Computed values

At the r2SCAN meta-GGA level, Sc6Te2Se (C2/m) shows a bulk modulus of 74 GPa.
At the r2SCAN meta-GGA level, InRh6La12 (Im-3, no. 204) shows a mean Bader charge on lanthanum atoms of 0.98 e, a mean Bader charge on rhodium atoms of -1.58 e and a mean Bader charge on indium atoms of -1.80 e.
According to r²SCAN+rVV10, C20H22CuO4 (P-1, no. 2) has a depth of the opposite-spin VBM below the overall VBM of 0.09 eV and an opposite-spin CBM relative to the overall CBM of 0.38 eV.
According to HSE06+D3(BJ), C14H20MnN2O10 (P-1, no. 2) has a computed band gap Eg of 3.97 eV.
According to r2SCAN meta-GGA, GaInK2F6 (R-3, no. 148) has an EFG Vzz (K) of 1.13 ×10²¹ V/m², an asymmetry parameter η of the K EFG tensor of 0.00, a modulus of the potassium nuclear quadrupole coupling e²Qq/h of 1.64 MHz, a frequency of the uppermost K NQR line of 0.822 MHz, an EFG Vzz (In) of 2.21 ×10²¹ V/m² and an asymmetry parameter η of the In EFG tensor of 0.00.
At the PBEsol+DMFT level, RuFeCa3S8 (R3m, no. 160) shows a highest long-lived on-site d-electron moment in the paramagnetic (PM) phase of 3.348 μB and a largest instantaneous d-electron local moment of 3.558 μB.
At the HSE06+SOC level, electrons as charge carriers in GaRh2Ta2Sb (I-42d, no. 122) shows a (PF/τ)_max (300 K) of 7.1 ×10¹⁰ W/(m K² s), a (PF/τ)_max (600 K) of 18 ×10¹⁰ W/(m K² s) and a (PF/τ)_max (900 K) of 29 ×10¹⁰ W/(m K² s).
According to r²SCAN+rVV10, a BaMg2As2(10-11) (P-3m1)/BaH2(011) (Pnma) junction has a work of separation of 0.706 J m⁻², a minimum distance across the interface d_min of 1.92 Å and an interface dipole of 0.598 eV.
According to r2SCAN meta-GGA, MnPd6Al5 (Cmmm) has a maximum ρλ over the transport axes of 13.8 ×10⁻¹⁶ Ω m².
According to r2SCAN meta-GGA, GaRhTa (P63/mmc, no. 194) has an unscreened free-carrier plasma energy ħω_p of 5.58 eV, a minimum unscreened ħω_p over polarizations of 4.30 eV, a lowest volume plasmon energy Ep of 21.41 eV, a quasi-static Q_LSPR (−ε1/ε2) at 633 nm of 0.21, a solar energy absorption of an opaque layer of 39 % and a daylight transmittance of a 10 nm film of 22 %.
According to r²SCAN+rVV10, C9H12CuN4O6 (P-1) has a Cu local moment of 0.68 μB.
At the r²SCAN+SOC level, positive charge carriers (holes) in wurtzite beryllium sulphide shows a (PF/τ)_max (300 K) of 8.0 ×10¹⁰ W/(m K² s), a (PF/τ)_max (600 K) of 28 ×10¹⁰ W/(m K² s) and a (PF/τ)_max (900 K) of 55 ×10¹⁰ W/(m K² s).
At the MACE-MPA-0 (machine-learned potential) level, BiPbCa2O6 (R3, no. 146) (remark: without LO-TO splitting) shows an ω_max(Γ) of 420 cm^-1.
According to r²SCAN+U, CsBaMoF6 (Imma) has a computed band gap Eg of 3.64 eV.
According to r²SCAN+SOC, NpNa5O6 (C2/m, no. 12) has an energy separation of the spin-split valence bands of 0.00 meV, a valence-band spin-splitting constant of 0.00 eV Å, a SOC-induced conduction-band spin splitting of 0.00 meV and a SOC-induced spin-splitting parameter α (conduction band) of 0.00 eV Å.
According to r²SCAN+rVV10 with HSE06 band edges, monolayer BiOI on a Cu(110) electrode (remark: this method failed a lab check: a barrier's change between two contacts, against spectra) has a Schottky barrier to the valence band of 2.68 eV.
According to r2SCAN meta-GGA, the neutral strontium vacancy in SnPt2Sr2 (C2/c, no. 15) (under strontium-rich conditions) has an energy of formation of 2.38 eV.
At the r²SCAN+rVV10 level, SnBa2SbSe5 (Cmc21, no. 36) shows a N_5d(EF) of Ba in states/(eV·Ba atom) of 0.056, a N_5s(EF) of Sn in states/(eV·Sn atom) of 0.15, a N_5p(EF) of Sn in states/(eV·Sn atom) of 0.079, a N_5s(EF) of Sb in states/(eV·Sb atom) of 0.006, a N_5p(EF) of Sb in states/(eV·Sb atom) of 0.53 and a N_4p(EF) of Se in states/(eV·Se atom) of 0.11.
According to GW (G0W0@r²SCAN), TaRhO4 (I41md, no. 109) has a computed minimum direct band gap of 2.29 eV, a quasiparticle weight at the valence band maximum of 0.72, a Z_CBM of 0.75, a computed band gap including spin-orbit coupling of 2.23 eV and a computed Eg^dir (with SOC) of 2.27 eV.
According to r2SCAN meta-GGA, CrTiHf2N4 (P2/m, no. 10) has a computed band gap Eg of 0.00 eV.
According to HSE06 hybrid DFT, Sr4As2O (I4/mmm) has a minimum direct CB1–CB2 splitting near the CBM (HSE06, up to 5 eV) of 0.62 eV and a HSE06 DOS effective mass m*d (electron or hole, whichever is larger) of 1.31 m0.
According to r2SCAN meta-GGA, IrNiLaGe2 (I-4m2, no. 119) has a heat of formation of -0.74 eV atom⁻¹.
At the r2SCAN meta-GGA level, Sr2LiIO6 (Fm-3m, no. 225) shows an E_hull of 0.0 meV per atom, a cohesion energy of 4.37 eV atom⁻¹, a density ρ of 5.45 g/cm3 and a ΔHf (incl. SOC) of -2.015 eV atom⁻¹.
According to r2SCAN meta-GGA, Cs4(O2)6Cl (Im-3) has a spontaneous magnetization of 0.091 T.
According to r2SCAN meta-GGA, Eu2ScNbO7 (Imma) has a depth of the opposite-spin VBM below the overall VBM of 0.43 eV and an opposite-spin CBM relative to the overall CBM of 2.71 eV.
According to r2SCAN meta-GGA, GaTi3 (I4/mmm, no. 139) has an EFG Vzz (Ga) of 1.24 ×10²¹ V/m², an asymmetry parameter η of the Ga EFG tensor of 0.10, a modulus of the gallium nuclear quadrupole coupling e²Qq/h of 5.13 MHz and a frequency of the uppermost Ga NQR line of 2.57 MHz.
At the r²SCAN with HSE06 band edges level, O vacancy in BaIn2O4 (P21/m) (site 2e at 0.64 0.25 0.07) (remark: further charges may be stable) shows a zero-phonon transition energy for hole capture by the q = +1 defect of 2.62 eV, a relaxation energy E_rel (hole capture, initial charge +1) of 0.90 eV, an average phonon energy for hole capture in charge state +1 of 45 meV, a S (Huang–Rhys, lower bound) for h⁺ capture at q = +1 of 20.2, a classical activation energy for non-radiative capture of a hole by the defect with charge +1 of 0.83 eV and an Eem (radiative h⁺ capture, initial charge +1) of 1.73 eV.
According to r2SCAN meta-GGA, Au7Pd5 (C2/m, no. 12) has a R(450 nm) of 54 %, a R(550 nm) of 59 %, a R(633 nm) of 62 % and a R(650 nm) of 63 %.
At the r²SCAN+rVV10 level, CrBa5N5 (C2/m, no. 12) shows a modulus of elasticity in shear of 18.0 GPa, a Young's modulus E of 46.6 GPa, a ν of 0.29, a density ρ of 5.00 g/cm3, a bulk modulus under hydrostatic loading of 35.7 GPa and a universal anisotropy index A^U of 1.9.
At the r²SCAN+rVV10 level, C12H36GaI3O6S6 (R-3, no. 148) shows an iodine 5p occupation number per atom of 5.7 and a barycentre of the filled part of the I 5p band referenced to the valence band edge Ev of -0.24 eV.
At the DFT (PBEsol) level, Ca2CdAsBi (Cmc21) shows a heat of formation of -0.82 eV atom⁻¹.
At the r2SCAN meta-GGA level, Sn2Ga3PtCa3 (P-62m, no. 189) shows a C11 of 95.5 GPa, a C12 of 39.0 GPa, a C13 of 39.3 GPa, a C33 of 119 GPa and a C44 of 53.0 GPa.